First-principles data

LDA gives C5H12N2S (P21/c, No. 14) (0.5 GPa) a hole conductivity effective mass (directional harmonic mean) of 3.095 m0.